Calculated properties

- GaMg2AgSe4 (I-42m, #121), at a temperature of 300 K: r2SCAN+rVV10 a-axis phonon thermal conductivity κ_ph 2.5 W/m-K, lattice thermal conductivity along [010] 2.5 W/m-K, κ_L,c 2.3 W/m-K
- Al7MgBa2 (P-4m2, #115): r2SCAN (remark: metallic, and in good metals electrons carry most of the heat) electronic heat conductivity λ_e at 300 K by the Wiedemann–Franz–Lorenz law 31 W/m-K, Pugh ratio (K/G) 1.32, longitudinal speed of sound 5.56 km s⁻¹, transverse elastic wave velocity v_t 3.41 km s⁻¹, average acoustic velocity 3.77 km s⁻¹, Debye characteristic temperature 387 K, κ_min 0.82 W/m-K
- technetium(IV) bromide (TcBr4) (Pbca, #61): r2SCAN+rVV10 convex hull distance ΔE_hull 0.0 meV per atom, atomisation energy per atom 3.08 eV atom⁻¹, mass density 4.83 g/cm³
- Ni3Fe (Pmmn, #59), neutral vacancy on the nickel sublattice, 2b lattice site, (x, y, z) = (0.25, 0.75, 0.17), Ni-rich chemical potential limit: r2SCAN E_form 1.5 eV
- PtCaGeSi (Cmcm, #63): r2SCAN absolute value of eQV_zz/h at the germanium nucleus 25.9 MHz, highest-frequency Ge NQR line 4.29 MHz, silicon electric field gradient (V_zz) -2.59 ×10²¹ V/m², EFG asymmetry parameter η at the Si site 0.30
- InHgF (P4/nmm, #129): HSE06 calculated band gap with SOC 0.00 eV
- AuPCl4 (P21/c, #14): r2SCAN+rVV10 electron effective mass m* 1.10 m0
- VNi (Pm-3m, #221): r2SCAN electronic density of states near the Fermi level (within about 0.2 eV) 1.139 states/eV per atom, average electron speed at the Fermi level 2.936 10⁵ m/s, spin polarisation near the Fermi level 8.30 %, maximum site-projected spin moment 1.591 Bohr magnetons